Computed values

compound; space group; theory; Kurtz–Perry effective second-harmonic generation coefficient dKP [pm/V]; maximum second-order NLO coefficient d for co-polarized fundamental and SH waves [pm/V]; Miller's rule coefficient Δ [pm/V]
Sr3WO6; Cc; r2SCAN; 0.50; 0.93; 0.019